DFT results

CdSnP₂ (space group No. 115) / SevenNet-l3i5 (machine-learned potential) / unit cell volume (4 atoms): 105.0 Å³
La2Ti2O7 (space group Cmc21) / HSE06 / cell volume V: 555.7 Å³ / number of formula units Z: 4 / volume per atom: 12.63 Å³
PbGe₂Si₅ (space group No. 8) / HSE06 / unit cell volume: 363.9 Å³ / number of formula units Z: 2
Nb₂NiGe₂ (space group No. 12) / r2SCAN / unit cell volume (Z = 4): 302.6 Å³ / volume per atom: 15.13 Å³
Pb₂P₂S₇ (space group No. 5) / PBEsol / unit cell volume: 525.0 Å³ / number of formula units Z: 2 / volume per atom: 23.86 Å³
GaAl₃As₃Sb (space group No. 8) / GFN1-xTB (tight binding) / cell volume: 370.8 Å³ / number of formula units Z: 2
BiCoSe₂S (space group No. 62) / r²SCAN+rVV10 / volume of the conventional unit cell (Z = 4): 419.0 Å³
Zn₂SnSiAs₄ (space group No. 82) / r2SCAN / volume of the conventional unit cell: 373.2 Å³ / number of formula units Z: 2 / volume per atom: 23.33 Å³